{"compound": "Ir2SrGe2", "space_group": "No. 139", "method": "r2SCAN", "magnetic moment per formula unit [μB]": 0.00}
{"compound": "KNiP3", "space_group": "I-4m2", "method": "PBEsol", "magnetic moment per formula unit [μB]": 0.00}